Computed values

compound, symmetry, case, method, remark, result
PtPd2Mg3Sc3, No. 189, -, r2SCAN meta-GGA, -, unscreened Drude plasma frequency ħω_p 3.43 eV; minimum unscreened ħω_p over polarizations 2.69 eV; lowest plasmon frequency 10.47 eV; quasi-static Q_LSPR (−ε1/ε2) at 633 nm 0.58; solar absorptivity of the opaque material 38 %; luminous transmittance T_lum for a 10 nm thin film 36 %
CrMnIr6, P4/mmm, -, r2SCAN meta-GGA, -, λ at the reflectance dip 690 nm; dip reflectivity R_dip 60 %
ordered AgTe0.5S0.5, No. 36, "(110) surface plane, 12.2 Å slab", vdW-DF3-opt1, doubtful: it includes the strain energy of another functional's geometry, surface energy per unit area 0.54 J/m²
ordered MgS0.5Te0.5, No. 160, -, r2SCAN meta-GGA, -, volume 27.9 Å3/atom
VMnO4, No. 74, -, r2SCAN meta-GGA, -, D_calc 4.55 g cm⁻³; energy relative to the most stable decomposition products 8 meV atom⁻¹; cohesive energy Ec 5.55 eV per atom
Li6Ni5O10, P-1, -, r²SCAN+U, -, plasma frequency 0.68 eV; root-mean-square Fermi velocity 0.98 ×10⁵ m/s; product of resistivity and mean free path 113 ×10⁻¹⁶ Ω m²; minimum unscreened plasma frequency 0.32 eV; largest principal plasma frequency 1.00 eV; ρ0λ along the best axis 57.5 ×10⁻¹⁶ Ω m²
Al2CuPt3, No. 156, -, EAM (force field), doubtful: it relaxed to a cell whose proportions differ from the given one's by over 8%, incompressibility 168 GPa
Fe3O7As, No. 160, -, r2SCAN meta-GGA, -, volume 12.0 Å3/atom